{"formula": "Zn2MnTa2O8", "sg": "C2/c", "xc": "r2SCAN", "unit cell volume [Å³]": 596.4, "number of atoms in the cell": 52, "volume per atom [Å³]": 11.47}
{"formula": "tetragonal K₂NbF₄", "sg": "I4/mmm", "xc": "PBEsol", "unit cell volume (Z = 2) [Å³]": 238.9, "volume per atom [Å³]": 17.06}
{"formula": "trigonal Dy₂O₂Te", "sg": "P3̄m1", "xc": "PBE", "unit cell volume [Å³]": 95.85, "number of atoms in the cell": 5, "volume per atom [Å³]": 19.17}
{"formula": "rhombohedral Ca₃Ni₂Zn₇", "sg": "R3̄m", "xc": "r2SCAN", "unit cell volume (hexagonal axes, 36 atoms) [Å³]": 628.2}
{"formula": "KNa2Au3P2", "sg": "R-3m", "xc": "r2SCANh", "unit cell volume (hexagonal axes) [Å³]": 555.4, "number of formula units Z": 3}
{"formula": "Hf2Si3C5", "sg": "Imm2", "xc": "PET-OMat-S (machine-learned potential)", "unit-cell volume [Å³]": 227.7, "number of formula units Z": 2}
{"formula": "orthorhombic CrPd₃Rh₅", "sg": "Imm2", "xc": "r2SCAN", "remark": "doubtful", "unit cell volume [Å³]": 254.4, "number of atoms in the cell": 18}
{"formula": "tetragonal MnFeTe₂", "sg": "P4̄m2", "xc": "BEEF-vdW", "unit cell volume [Å³]": 92.15, "number of atoms in the cell": 4, "volume per atom [Å³]": 23.04}
{"formula": "trigonal CdHgSSe", "sg": "P3m1", "xc": "r2SCAN+rVV10", "unit-cell volume [Å³]": 108.6, "number of formula units Z": 1}
{"formula": "NaAg3HfS4", "sg": "P-43m", "xc": "MACE-MPA-0 (machine-learned potential)", "cell volume [Å³]": 234.5, "number of atoms in the cell": 9}
{"formula": "orthorhombic CoCuCrS₄", "sg": "P222", "xc": "optPBE-vdW", "unit cell volume [Å³]": 145.2, "number of atoms in the cell": 7, "volume per atom [Å³]": 20.75}
{"formula": "monoclinic LaC₂BrO₆", "sg": "C2/c", "xc": "r2SCAN", "unit-cell volume (40 atoms) [Å³]": 586.0}
{"formula": "orthorhombic Sn₂GeSiO₈", "sg": "Cmmm", "xc": "PET-MAD-S 1.6+D3(BJ) (machine-learned potential)", "unit cell volume [Å³]": 244.7, "number of atoms in the cell": 24}
{"formula": "RbSc2Cl7", "sg": "Cmmm", "xc": "PET-OMat-S (machine-learned potential)", "unit cell volume [Å³]": 541.0, "number of atoms in the cell": 20}
{"formula": "orthorhombic CdHgTe₂", "sg": "Pmc2₁", "xc": "AM05", "unit cell volume (8 atoms) [Å³]": 280.8}
{"formula": "tetragonal Rb₂MnCrBr₆", "sg": "I4/m", "xc": "r2SCAN+U+rVV10", "cell volume V [Å³]": 595.2, "number of formula units Z": 2}
{"formula": "Mg2AuGa", "sg": "P21/m", "xc": "r2SCAN", "unit cell volume [Å³]": 148.4, "number of atoms in the cell": 8}
{"formula": "rhombohedral Bi₆WO₁₂", "sg": "R3̄", "xc": "MACE-MPA-0 (machine-learned potential)", "unit cell volume (hexagonal axes, 57 atoms) [Å³]": 904.0, "volume per atom [Å³]": 15.86}
{"formula": "rhombohedral LiScBi₂O₆", "sg": "R3", "xc": "PBEsol", "volume of the unit cell (hexagonal axes) [Å³]": 401.9, "number of formula units Z": 3, "volume per atom [Å³]": 13.40}
{"formula": "tetragonal Ti₂Pt₃Ga", "sg": "P4/mmm", "xc": "r2SCAN", "unit cell volume [Å³]": 93.00, "number of atoms in the cell": 6}
{"formula": "orthorhombic CaMg₃F₈", "sg": "Immm", "xc": "PBEsol", "cell volume V [Å³]": 291.3, "number of formula units Z": 2}
{"formula": "monoclinic BaTa₂S₆", "sg": "C2/m", "xc": "r2SCAN+rVV10", "unit-cell volume [Å³]": 476.8, "number of atoms in the cell": 18}
{"formula": "tetragonal GaVO₄", "sg": "I4₁/a", "xc": "PBEsol", "unit-cell volume [Å³]": 294.6, "number of atoms in the cell": 24}
{"formula": "cubic WRhNi₄", "sg": "F4̄3m", "xc": "SevenNet-0 (machine-learned potential)", "volume of the conventional unit cell [Å³]": 284.7, "number of atoms in the cell": 24}
{"formula": "rhombohedral MgZnSe₂", "sg": "R3̄m", "xc": "PW91", "unit cell volume (hexagonal axes) [Å³]": 242.1, "number of atoms in the cell": 12, "volume per atom [Å³]": 20.17}
{"formula": "hexagonal SrTe", "sg": "P6₃/mmc", "xc": "HSE06", "unit-cell volume [Å³]": 152.0, "number of atoms in the cell": 4}
{"formula": "cubic Nd₂CuZn", "sg": "Pm3̄m", "xc": "r2SCAN", "conventional cell volume [Å³]": 380.5, "number of atoms in the cell": 16, "volume per atom [Å³]": 23.78}
{"formula": "trigonal Sn₅Te₄", "sg": "P3̄1m", "xc": "r2SCAN+rVV10", "unit cell volume [Å³]": 554.4, "number of formula units Z": 2}
{"formula": "tetragonal CaIr₂GaSi", "sg": "I4mm", "xc": "r2SCAN", "unit-cell volume (10 atoms) [Å³]": 174.0}
{"formula": "tetragonal TiVAl₂", "sg": "I4/mmm", "xc": "PBEsol", "cell volume (Z = 2) [Å³]": 118.3}
{"formula": "tetragonal ZrSnTe", "sg": "P4/nmm", "xc": "r2SCAN+rVV10", "volume of the conventional unit cell (6 atoms) [Å³]": 146.0}
{"formula": "trigonal BaZnOSe", "sg": "P3m1", "xc": "PBEsol", "unit-cell volume [Å³]": 89.14, "number of atoms in the cell": 4, "volume per atom [Å³]": 22.29}